Calculated properties

formula; symmetry; theory; remark; ΔEf [eV atom⁻¹]; experiment
C14 CdCu2; -; r²SCAN; -; 0.00; CdCu2 (MgZn2 type (C14), P63/mmc): formation enthalpy = -6.4 kJ/mol (298 K)
tetragonal Ni3PtSi2; P4mm; LDA; -; -0.64; -
orthorhombic K3RbI4; Cmmm; HSE06; -; -1.69; -
hexagonal VN; P-62m; LDA; -; -1.43; VN (B1, Fm-3m): formation enthalpy = -217.3 kJ/mol, or -1.126 eV/atom
Ag3PtF7; Cm; r²SCAN; -; -1.38; -
hexagonal RuAgLiH6; P-6m2; LDA; doubtful: it includes the strain energy of another functional's geometry; 0.09; -
monoclinic InIr2Y4Ge4; C2/m; r²SCAN; -; -0.93; -
tetragonal CdTl2SiSe4; I-42m; r2SCAN+rVV10; -; -0.60; -
monoclinic BiPd4Sb; C2/m; r²SCAN; -; -0.30; -
Al3GaN2AsSb; Pmm2; SCAN; doubtful: it includes the strain energy of another functional's geometry; -0.54; -
monoclinic BiGaS; C2/m; LDA; doubtful: it includes the strain energy of another functional's geometry; -0.37; -
monoclinic Au2Ag3Pd5Mg2; Cm; r²SCAN; -; -0.34; -
cubic Co8TiLi3Si4; Pm-3m; PBEsol; -; -0.57; -
tetragonal PtMgCaGe2; I-4m2; r²SCAN; -; -0.70; -
cubic PdSbF6; Fm-3m; r²SCAN; -; -2.02; -
rhombohedral InLi2AsI6; R-3; LDA; doubtful: it includes the strain energy of another functional's geometry; -0.95; -